Calculated properties

Compound & Symmetry & System & Theory & Remark & Result \\
\hline
MgCd₅S₂Te₄ & P3m1 & at 6 GPa & HISS & without LO-TO splitting & highest zone-center phonon frequency 418 cm-1 \\
CrCuGa₂ & P4/mmm & - & r2SCAN & - & states at the Fermi level 0.33 per eV per atom \\
CoPtSe₄ & P2/m & two-dimensional crystal, 1 layer & r2SCAN+rVV10 & - & cleavage energy 0.71 J/m2 \\
rocksalt ZnO & Fm3̄m & +0.5% uniaxial strain along [001] & rigid-ion Morse (force field) & - & lowest optical phonon at the zone centre (negative if imaginary) 311.8 cm⁻¹ \\
CoPd₃Si₈ & Cmmm & - & PBEsol & without LO-TO splitting & highest zone-center phonon frequency 385 cm-1 \\
TiNbMoZn & P4mm & - & rVV10 & - & formation energy -0.13 eV/atom \\
BaSiF₆ & Fm3̄m & - & r2SCAN & without LO-TO splitting & highest zone-center phonon frequency 707 cm-1 \\
AlInAs₂(100) [P4̄m2] [zincblende (110)] with a V(110) [Im3̄m] overlayer & - & - & r2SCAN+rVV10 & this method failed a lab check: work of separation & work of separation 2.96 J/m² \\
Y₂ScNa₃O₆ & C2/m & - & PBEsol & - & elastic Debye temperature 535.6 K \\
AlB4N5 & I-4 & - & evGW0@r2SCAN & - & calculated widest gap near the Fermi level 5.552 eV; calculated gap between filled and empty levels 5.552 eV \\
Ag₆MgF₁₂ (101̄1) & R3̄ & - & r2SCAN & - & surface energy 0.38 J/m2 \\
Sn₅W₈O₂₂ & P6₃/m & V_Sn, site 4f at 1/3 2/3 0.07, in the growth that favours it most & r2SCAN with HSE06 band edges & - & formation energy with Fermi level in mid gap 1.97 eV \\
Na₁₅Sn₄ReO₁₈F₂ & P1̄ & - & r2SCAN+rVV10 & - & density 4.64 g/cm³; energy above competing phases 36 meV/atom; cohesive energy 4.33 eV/atom \\
a-Al₀.₆Nb₀.₄O₁.₉/GaN interface & - & - & r2SCAN with hybrid band edges & a learned potential made the glass & hole barrier 1.616 eV \\
Sr₅W₃O₁₄ & Aea2 & - & r2SCAN & - & volume 14.3 Å³/atom \\
Bi₂Se₂S & R3̄m & mobile electrons & r2SCAN + spin-orbit coupling & The undoped crystal's own electrons and holes change the coefficient by 10 μV/K or more up to 10¹⁸ per cm³ at 300 K, up to 10¹⁹ at 600 K and up to 10¹⁹ at 900 K, and the second set's often at heavier doping and lower temperature too. Those values hang on the gap, and on giving electrons and holes the same relaxation time. r2SCAN usually makes a gap too narrow. HSE06 gives these bands a gap of 0.13 eV & Seebeck coefficient at 300 K (doping 1e+18 per cm³) -150 μV/K; Seebeck coefficient at 300 K (doping 1e+19 per cm³) -96 μV/K; Seebeck coefficient at 300 K (doping 1e+20 per cm³) -45 μV/K \\